Simulation summary

1. Ca2AgPuO6 [C2/m]: DFT (r2SCAN) unit cell volume (Z = 2) 290.2 Å³, volume per atom 14.51 Å³
2. AgInF4 [I-4m2, tetragonal]: r²SCAN+rVV10 unit cell volume (12 atoms) 213.8 Å³
3. YAg2Si2 [I4/mmm, tetragonal]: WC unit cell volume 179.7 Å³, number of formula units Z 2
4. SrAl2O4 [C2]: DFT (r2SCAN) unit-cell volume 385.8 Å³, number of formula units Z 4
5. ordered PbS0.5Te0.5 [R-3m, rhombohedral]: DFT (PBEsol) volume of the unit cell (hexagonal axes, 12 atoms) 351.5 Å³
6. rocksalt LaS: DFT (LDA) unit cell volume 193.9 Å³, number of atoms in the cell 8, volume per atom 24.24 Å³
7. SiGe [R-3m, rhombohedral]: WC cell volume V (hexagonal axes) 260.5 Å³, number of formula units Z 6, volume per atom 21.71 Å³
8. Ge2S3Se [Imm2, orthorhombic]: DFT (PBEsol) unit cell volume 476.4 Å³, number of formula units Z 4, volume per atom 19.85 Å³
9. NaCl-type ZrP: DFT (r2SCAN) unit cell volume (8 atoms) 148.2 Å³
10. Na2W2O7 [Cmce, orthorhombic]: r²SCAN+rVV10 volume of the unit cell (88 atoms) 1236 Å³
11. In3GaSb4 [R3m, rhombohedral]: DFT (PBEsol) unit cell volume (hexagonal axes) 795.4 Å³, number of formula units Z 3, volume per atom 33.14 Å³
12. NbRh6Be5 [Immm, orthorhombic]: DFT (r2SCAN) unit cell volume (Z = 2) 278.9 Å³
13. PtNi5 [P2/m]: EAM (force field) cell volume 67.24 Å³, number of atoms in the cell 6
14. SrMg2Ge2 [I4/mmm]: DFT (r2SCAN) unit-cell volume 233.7 Å³, number of atoms in the cell 10
15. Ga6AlP2As5 [R3m, rhombohedral]: GFN1-xTB (tight binding) unit-cell volume (hexagonal axes, Z = 3) 975.6 Å³
16. ScCu5 [P6/mmm, hexagonal]: DFT (r2SCAN) unit cell volume (6 atoms) 82.04 Å³, volume per atom 13.67 Å³
17. Rb2NaP [P63/mmc, hexagonal]: DFT (LDA) unit cell volume (8 atoms) 247.4 Å³, volume per atom 30.92 Å³
18. AgAlSn [F-43m]: DFT (r2SCAN) volume of the unit cell 262.5 Å³, number of formula units Z 4
19. ordered CdSe0.5Te0.5 [P4/mmm, tetragonal]: DFT (PBEsol) volume of the conventional unit cell 98.24 Å³, number of atoms in the cell 4, volume per atom 24.56 Å³
20. TlAuSe2 [P4/mbm, tetragonal]: DFT (r2SCAN) unit cell volume 222.2 Å³, number of formula units Z 2
21. Cs2In2(Te4O10)(TeO3)2 [P-1]: DFT (r2SCAN) volume of the conventional unit cell 478.1 Å³, number of atoms in the cell 26
22. SnCl2 [P63mc, hexagonal]: rVV10 cell volume V 178.2 Å³, number of formula units Z 2
23. Sc3SbSe2 [C2/c, monoclinic]: DFT (PBEsol) unit cell volume 509.0 Å³, number of formula units Z 4
24. Ta6PtGa [Pm-3, cubic]: DFT (r2SCAN) unit-cell volume 137.7 Å³, number of formula units Z 1, volume per atom 17.21 Å³